Simulation summary

Ca2ScZn3 (Cmmm) was studied in r²SCAN, where its Sc-site Vzz equals 1.41 ×10²¹ V/m², its EFG asymmetry parameter η at the Sc site equals 0.30, its Sc NQCC (absolute value) equals 7.51 MHz and its Sc NQR frequency ν_NQR (highest line) equals 1.59 MHz.
Within r2SCAN+U+rVV10, (NH₄)₂Co(H₂P₂O₇)₂·2H₂O (P1̄) is found to have a N-site Vzz of 0.39 ×10²¹ V/m², an EFG asymmetry parameter η at the N site of 0.88, a N NQCC (absolute value) of 0.191 MHz, a N NQR frequency ν_NQR (highest line) of 0.185 MHz, a Co-site Vzz of -10.1 ×10²¹ V/m² and an EFG asymmetry parameter η at the Co site of 0.55.